Computed values

Pd₁₅Zn₄Bi (space group P4/mmm) by r²SCAN → ε1 at 633 nm -7.1, imaginary permittivity ε″ at 633 nm 23
Hf₄TiC₅, (100) film, about 7 Å thick ({310} on the underlying cubic axes), with B for the outermost C by r²SCAN → D(E) averaged from about 0.2 eV below to about 0.2 eV above EF 0.240 states/eV per atom